Q: What does vdW-DF3-opt2 give for CsCl-type cadmium oxide?
A: The unit-cell volume is 24.63 Å³ and the number of formula units Z is 1.

Q: What does r2SCAN meta-GGA give for cesium actinium fluoride (Cs₅Ac₂F₁₂) (space group C2/m)?
A: The unit-cell volume is 939.4 Å³ and the number of atoms in the cell is 38.